DFT results

Compound	Symmetry	System	Theory	Harmonic vibrational heat capacity at 298 K calculated with r2SCAN [J/(mol K)]
NiWP2	P6_3/mmc	element: Ni	r2SCAN, harmonic, at constant volume	86.4
IrTcHf2	Fm-3m	-	r2SCAN, harmonic, at constant volume	95.2
Ba2B6O11	Fdd2	-	r2SCAN, harmonic, at constant volume	258
NiWB2	Pnma	element: Ni	r2SCAN, harmonic, at constant volume	72.0
PdMg	P4/mmm	-	r2SCAN, harmonic, at constant volume	46.2
ZrAg2K2Te4	C222	-	r2SCAN+rVV10, harmonic, at constant volume	218.7
NaK2Sb	P4_2/mmc	-	r2SCAN+rVV10, harmonic, at constant volume	97.6
YbNiIn4	Cmcm	-	r2SCAN, harmonic, at constant volume	145.8